First-principles data

With r2SCAN+rVV10, we obtain for a-Te₀.₅₆Ge₀.₂₃Sb₀.₁₁Ag₀.₁ (remark: a learned potential made the glass; this method failed its lab check; its conductivities tend to be low) an Allen–Feldman thermal conductivity κAF at T = 600 K of 0.158 W m-1 K-1.

With r2SCAN+rVV10, we obtain for a-Se₀.₅₄Ge₀.₂₈In₀.₁₈ (remark: a learned potential made the glass; this method failed its lab check; its conductivities tend to be low) an Allen–Feldman thermal conductivity κAF at T = 600 K of 0.207 W m-1 K-1.

Calculations on amorphous Sb25Ge11Se64 with r2SCAN+rVV10 (remark: a learned potential made the glass; this method failed its lab check; its conductivities tend to be low) yield an Allen–Feldman thermal conductivity κAF at T = 100 K of 0.138 W m-1 K-1, an Allen–Feldman thermal conductivity κAF at T = 150 K of 0.146 W m-1 K-1, an Allen–Feldman thermal conductivity κAF at T = 200 K of 0.149 W m-1 K-1, an Allen–Feldman thermal conductivity κAF at T = 250 K of 0.151 W m-1 K-1, an Allen–Feldman thermal conductivity κAF at T = 400 K of 0.153 W m-1 K-1 and an Allen–Feldman thermal conductivity κAF at T = 500 K of 0.153 W m-1 K-1.

Calculations on a-Nb₀.₆₂Ti₀.₂Al₀.₁₁Si₀.₀₇O₂.₂₅ with r2SCAN+rVV10 (remark: a learned potential made the glass; this method failed its lab check; its conductivities tend to be low) yield an Allen–Feldman thermal conductivity κAF at T = 600 K of 1.05 W m-1 K-1.